crystal & symmetry & system & theory & remark & result \\
\hline
C$_2$H$_8$NO$_2$P & P2$_1$/c, No. 14 & - & r2SCAN+rVV10 & - & distance to the next valence band 0.01 eV \\
Mg$_2$Ge$_5$N$_8$ & P2$_1$/m, No. 11 & - & DFT-HSE06 & - & computed least direct gap 3.26 eV; computed band gap with spin-orbit coupling 3.26 eV \\
Sb in place of N at the interface of Pt(311) on GaN(10-10) & - & 2.02×10¹⁴ per cm² & DFT-HSE06 & a nearly equal site gives another shift; a lone dopant may differ; an idealized interface; the same calculation in r2SCAN failed its lab check on Si and Ge & energy relative to the main interface site (in place of N, in the interior of GaN) 6.94 eV; energy relative to the main interface site (in place of N, in the third atomic layer of GaN) 4.92 eV; energy relative to the main interface site (in place of N, in the interface) 0.00 eV \\
La3Ir2Pd2Sn4 & Immm & - & DFT-r2SCAN & - & electrons per atom (filled shells, La 5d) 2.0; band centre from the Fermi level (filled shells, La 5d) -2.30 eV; electrons per atom (filled shells, La 4f) 0.2; band centre from the Fermi level (filled shells, La 4f) -1.66 eV; electrons per atom (filled shells, Ir 5d) 8.1; band centre from the Fermi level (filled shells, Ir 5d) -2.75 eV \\